{"formula": "Rb2CO3", "sg": "P21/c", "case": "n-type carriers", "xc": "r2SCAN+SOC", "maximum PF/τ at 300 K [×10¹⁰ W/(m K² s)]": 3.1, "maximum PF/τ at 600 K [×10¹⁰ W/(m K² s)]": 8.8, "maximum PF/τ at 900 K [×10¹⁰ W/(m K² s)]": 16}
{"formula": "Ti2VSe6", "sg": "C2/m", "case": "on the lattice of Mo2VSe6", "xc": "TASK", "remark": "doubtful: a missing or small moment may come from starting with too little spin, or none", "mean density of states in a window of roughly ±0.2 eV centred on E_F [states/eV per atom]": 0.542}
{"formula": "HBr", "sg": "Fm-3m", "case": "at p = 1.5 GPa", "xc": "r2SCAN+rVV10", "a-axis length [angstrom]": 4.796, "mass per unit volume [g/cm^3]": 4.872, "average nearest-neighbour interatomic distance [angstrom]": 2.398, "mean bond length between the Br site and its 6 nearest neighbours [angstrom]": 2.398, "experiment": "HBr (cubic, Fm-3m) at ambient pressure: density 2.78 g/cm³ (100 K)"}
{"formula": "BaZnIn2Sn", "sg": "I4mm", "xc": "r²SCAN", "electrical resistivity along the a axis at 300 K [micro-ohm cm]": 26, "resistivity parallel to c at 300 K [micro-ohm cm]": 61}
{"formula": "K2CoBr2F2", "sg": "C2/m", "xc": "r2SCAN+U shifted to the HSE06 gap", "E_onset (direct absorption, α = 1/μm) [eV]": 5.24, "calculated onset–gap separation (E_onset − E_gap) [eV]": 0.54, "E_onset (direct absorption, α = 10/μm) [eV]": 5.88, "absorption coefficient at 589 nm from direct transitions [per μm]": 0.00, "maximum theoretical PV efficiency for a 0.5-micrometer-thick absorber (direct absorption only) [%]": 0.0}
{"formula": "K2C2O4·H2O", "sg": "C2/c", "xc": "r²SCAN", "main component V_zz of the EFG tensor at K [×10²¹ V/m²]": -1.04, "electric field gradient asymmetry η at the potassium nucleus": 0.92, "K quadrupolar coupling constant C_Q (absolute value) [MHz]": 1.52, "highest nuclear quadrupole resonance frequency of potassium [MHz]": 0.862, "main component V_zz of the EFG tensor at H [×10²¹ V/m²]": 3.23, "electric field gradient asymmetry η at the hydrogen nucleus": 0.12}
{"formula": "Ca2ScRuO6(010) surface", "sg": "P21/c", "case": "top layer O, then O and Ca, from the bulk band edges", "xc": "HSE", "surface ionization potential (IP) [eV]": 6.88}
{"formula": "HgCd4O5", "sg": "C2/m", "xc": "r²SCAN", "⟨ω_ph⟩ [cm^-1]": 211, "Debye temperature θ_D from the average phonon frequency [K]": 406, "largest phonon band gap [cm^-1]": 0, "ZPVE [meV atom⁻¹]": 39.3, "isochoric specific heat capacity (298 K) [J/g·K]": 0.307}
{"formula": "Sr3Al2Si4", "sg": "C2/m", "xc": "r²SCAN", "CIE 1976 lightness": 62, "CIELAB a* (+ red, − green)": 1, "yellowness (b*)": -11, "chroma C*": 11}
{"formula": "Cu2MnSnTe2Se2", "sg": "C2", "xc": "r2SCAN+rVV10", "Mn quadrupolar coupling constant C_Q (absolute value) [MHz]": 12.3, "highest nuclear quadrupole resonance frequency of manganese [MHz]": 3.35, "main component V_zz of the EFG tensor at Sn [×10²¹ V/m²]": -2.76, "electric field gradient asymmetry η at the tin nucleus": 0.70, "main component V_zz of the EFG tensor at Te [×10²¹ V/m²]": 42.8, "electric field gradient asymmetry η at the tellurium nucleus": 0.02}
{"formula": "ScNbSe4", "sg": "P2/c", "xc": "SevenNet-l3i5 (machine-learned potential)", "min. optical phonon freq. at Γ (imag. as negative) [cm^-1]": -28.23}
{"formula": "La2AgAu3", "sg": "Imm2", "xc": "r²SCAN", "calculated band gap E_g [eV]": 0.00}